With HSE06 + spin-orbit coupling, we obtain for n-type conduction in YAl₃C₃ (P6₃/mmc, #194) a highest power factor over relaxation time (300 K) of 10 ×10¹⁰ W/(m K² s), a highest power factor over relaxation time (600 K) of 29 ×10¹⁰ W/(m K² s) and a highest power factor over relaxation time (900 K) of 53 ×10¹⁰ W/(m K² s).

With r2SCAN, we obtain for a neutral Se vacancy in rock-salt GeSe (Fm-3m) (Se-rich) (remark: Another defect let the crystal relax to a form that is 14 meV per atom lower, so the crystal is unstable at 0 K, and these numbers are for the undistorted form) a formation energy of 2.48 eV.